formula  space group  method  E_inv (r2SCAN, negative for inverted bands) [eV]
BaPb₂Bi₂Sb₂  R-3m  r2SCAN with spin-orbit coupling  -1.01